Crystal & Symmetry & Theory & Result \\
\hline
barium strontium lanthanum telluride Ba$_{4}$SrLa$_{3}$Te$_{8}$ & R$\bar{3}$m & r2SCAN+rVV10 & electronic DOS at the Fermi energy 0.43 per eV per atom \\
Ag$_{2}$SeO$_{4}$ (011) covered by CdSnP$_{2}$ (110) & - & r2SCAN+rVV10 with HSE06 band edges & valence band offset (film relative to the substrate) 1.34 eV; conduction band offset (film relative to the substrate) 0.501 eV \\
strontium lanthanum nitride Sr$_{5}$LaN$_{4}$ & C2/m & PET-MAD-S 1.6 (machine-learned potential) & atomic volume 23.8 Å³ per atom \\
potassium strontium fluoride K$_{3}$SrF$_{7}$ & Cm & HSE & calculated smallest direct gap 2.68 eV \\